DFT results

1. Al2WCl2 [I4/mmm, #139]: DFT-r2SCAN (remark: the magnetic order is undecided) net moment 0.00 μB/formula unit
2. CrFeRhGe [F-43m]: DFT-PBEsol (remark: other calculations of this phase find no net moment) total spin moment 3.00 μB per formula unit
3. ErAsTe [Pnma, #62]: vdW-DF-cx (remark: 4f moments left out) magnetic moment 0.00 μB per formula unit
4. Cu2NiS3 [P-6m2, #187]: DFT-PBE total spin moment per formula unit 0.34 μB